Within N12, Na2CaSiSe4 (I-42m) is found to have a low-frequency dielectric constant of 14.1. LaNiGe2Si (I4mm) was studied in r2SCAN, where its ΔH_f equals -0.64 eV/atom. Within r²SCAN+rVV10, NiRh₂Sb₃ (P6₃/mmc) is found to have an average volume per atom of 19.4 Å³/atom. In_{Ga} in NiGaSn (F4̄3m) (1 in 8) was studied in r²SCAN+rVV10, where its energy of substitution equals 0.29 eV. Within r²SCAN shifted to the HSE06 gap, Cu2ZnSiTe2Se2 (Fmm2) is found to have a refractive index in the long-wavelength limit of 2.98, a clamped-ion dielectric permittivity ε(∞) of 8.89, an index of refraction at 589 nm of 3.25, an optical birefringence (λ → ∞) of 0.137, a birefringence value (Δn) at λ = 589 nm of 0.592 and a photon energy at which the direct absorption coefficient reaches 1 μm⁻¹ of 1.27 eV. Within r²SCAN+rVV10 with HSE06 band edges, Ga_{Cu} in ordered CuGaTe₁.₅S₀.₅ (C2) (in the growth that favours it most) (remark: further charges may be stable) is found to have a formation energy with the Fermi level at midgap of 1.52 eV. Within r2SCAN, ordered Hf₀.₅Zr₀.₅Ru (P4/mmm) is found to have a reflectivity (450 nm) of 47 %, a reflectivity (550 nm) of 50 %, a reflectivity (633 nm) of 53 % and a reflectivity (650 nm) of 54 %. In experiments on SnBr2 (Pnma), the formation enthalpy is -63.6 kcal/mol (single crystal, 298 K). SnBr₂ (Pnma) was studied in r²SCAN+rVV10, where its ΔH_f equals -0.83 eV/atom. Within EAM (force field), Cu₄Al₃ (R3m) is found to have a bulk elastic modulus of 151 GPa. Within r2SCAN, Sc₄Ni₂PtAu (R3̄m) (remark: metallic, and in good metals electrons carry most of the heat) is found to have a B/G ratio of 2.77, a speed of longitudinal sound waves of 4.66 km s⁻¹, a shear wave velocity of 2.30 km s⁻¹, an average speed of sound of 2.58 km s⁻¹, a T_Debye of 298 K and a κ_min of 0.77 W/(m·K). Experimentally, AuSn (P63/mmc) has a superconducting temperature of 1.25 K (B8_1). Within PBEsol with spin–orbit coupling, delta-AuSn (P6₃/mmc) is found to have an electron-phonon coupling parameter λ_ep of 0.49, a percentage of the electron-phonon coupling constant λ from the three lowest branches of 54 %, a T_c of 0.48 K, a superconducting critical temperature T_c (anisotropic calculation) of 0.55 K, a McMillan T_c of 0.56 K and a critical temperature T_c estimated with the Allen–Dynes equation of 0.57 K. Within r²SCAN+rVV10, AgAl₂Te₃Br (Cm) is found to have an avg. Bader vol. (Ag) of 25.5 Å^3, an avg. Bader vol. (Al) of 8.1 Å^3, an avg. Bader vol. (Te) of 47.0 Å^3 and an avg. Bader vol. (Br) of 41.4 Å^3. Within r²SCAN+rVV10, AlI3Cl4 (Pmn21) is found to have a computed SOC-corrected minimum direct gap of 1.40 eV. Y5C (R-3m) was studied in PBEsol, where its average volume per atom equals 26.8 Å³/atom. YScMg2Ag4 (R-3m) was studied in r2SCAN, where its C_abs/V of a small sphere in water (400–700 nm) equals 33 μm²/μm³ and its C_abs/V of a small sphere in water (700–1350 nm) equals 5.1 μm²/μm³. Within Boltzmann equation in PET-MAD, on a structure that the potential relaxed and DFT didn't, Ba₂MgWO₆ (Fm3̄m) (temperature: 300) is found to have a mean LTC at 300 K (phonon Boltzmann equation, machine-learned force field) of 8.14 W/(m·K), a lattice contribution to the thermal conductivity at 300 K, maximum over all directions (Boltzmann transport, machine-learnt potential) of 8.14 W/(m·K), a min. principal κ_L (300 K, BTE, MLIP) of 8.14 W/(m·K), a ratio of κ_L along the most conductive direction to that along the least conductive at 300 K (Boltzmann transport, ML interatomic potential) of 1.00, an average isotopically pure lattice thermal conductivity at 300 K (BTE, machine-learning potential) of 8.25 W/(m·K) and a mean ratio of phonon linewidth to phonon frequency at 300 K from the Boltzmann equation with MLIP force constants of 1.48 %. Within r²SCAN+rVV10, the (100) surface plane of C₃₀H₂₈Co₂N₆O₁₀ (P1̄) (top layer H (out of CH₂), then HO (out of C₂H₃O), O, H (out of CoHO), CoO (out of CoHO), CH, H, CHNO, CN, CH, C₂H₂ (out of C₂H₃O), C, C, CHNO, CH₂, CH (out of CH₂) and 2 C) is found to have a shift of the outer H atoms toward the vacuum, relative to the slab midplane of -0.41 Å. Within r2SCAN, GdRh₄Cd (F4̄3m) is found to have a density of states at the Fermi level of 0.83 per eV per atom. Fm-3m Au(111) on I-42d CuInS2(101) was studied in r²SCAN+rVV10, where its minimum distance across the interface d_min equals 2.44 Å and its interface dipole Δ equals -0.111 eV. LaO (I4̄3m) was studied in r²SCAN+rVV10, where its avg. Bader charge (La) equals 1.46 e and its avg. Bader charge (O) equals -1.46 e. Within r2SCAN, Pb3CdSTe3 (R3m) is found to have a lowest ω_opt(Γ) (< 0 if imaginary) of 31.67 1/cm. Cu₄Mo₅O₁₇ (P1̄) was studied in HSE06 with spin–orbit coupling (remark: The electrons are so heavy that they may hop rather than move in bands, which the calculation assumes), where its intrinsic thermopower at 900 K with a scattering rate proportional to the density of states equals -175 μV/K. CsBiMgBr6 (P312) was studied in r²SCAN+rVV10, where its E_hull equals 43 meV/atom, its atomization energy per atom equals 2.95 eV/atom, its ρ equals 3.97 g/cc and its formation energy with SOC equals -1.343 eV/atom. Within HSE06@PBE, Li₂CN₂ (I4/mmm) (-0.5% biaxial strain in the (001) plane) is found to have a computed bandgap of 4.85 eV.